Q: What does DFT (r2SCAN) give for Rb2ScReO6 (Fm-3m)?
A: The clamped-ion dielectric permittivity ε(∞) is 5.15, the lowest optic-mode frequency ω_opt,min is 134 cm-1, the highest Γ-point phonon frequency including LO–TO splitting is 851 cm-1, the maximum principal refractive index n_max is 2.27 and the largest principal Born effective charge of Sc is 6.13 e.

Q: What does DFT (r2SCAN) give for rhombohedral PtF3 (R-3)?
A: The magnetic moment is 0.25 μB per atom.
When it is measured, the saturation moment per atom is 0.2 μB (LiSbF6 type, 4.2 K, magnetization vs 1/H).

Q: What does DFT (r2SCAN) give for triclinic Nd3Gd(BO3)4 (P1)?
A: The volumetric mass density is 5.65 g/cm3 and the energy above the lowest-energy combination of other phases is 8 meV/atom.

Task: estimate the r2SCAN+U result for monoclinic Li2MoO3 (C2/m).
Answer: volumetric mass density 4.67 g/cm3 and energy above the lowest-energy combination of other phases 4 meV/atom
Experimentally, Li2MoO3 (α, cubic, Fm-3m) has a density of 4.89 g/cm³ (X-ray density, X-ray diffraction).